Simulation summary

[r2SCAN+rVV10] Mg4Zr7N11 in C2/m: magnetic moment = 0.00 μB/formula unit